Formula	Space group	System	Method	Result
Hf2Zr2NbS10	P3m1	at 1 GPa	r2SCAN+D3(BJ)	lattice parameter a 3.578 Å; c-axis lattice parameter 28.70 Å; mass density 4.974 g/cm³; average nearest-neighbor distance ⟨d_NN⟩ 2.528 Å; minimum distance from Nb to its nearest neighbors 2.512 Å; d_max from Nb to its first coordination shell 2.512 Å
Ba3MoO6	R-3	-	hybrid DFT (HSE06)	lattice parameter a 10.27 Å; c-axis lattice parameter 11.98 Å; mass density 5.501 g/cm³; average nearest-neighbor distance ⟨d_NN⟩ 2.135 Å; mean Mo–neighbor distance (6 nearest neighbors) 1.926 Å